Calculated properties

r2SCAN gives Zr2CuZn16 [R3m, rhombohedral] a states at the Fermi level per eV per atom of its element (Zr 4d) of 0.89, a states at the Fermi level per eV per atom of its element (Cu 3d) of 0.049 and a states at the Fermi level per eV per atom of its element (Zn 3d) of 0.005.
r2SCAN predicts that V5Fe4Ru [P4/mmm] has a states at the Fermi level per eV per atom of its element (V 3d) of 1.25, a states at the Fermi level per eV per atom of its element (Fe 3d) of 0.52 and a states at the Fermi level per eV per atom of its element (Ru 4d) of 0.56.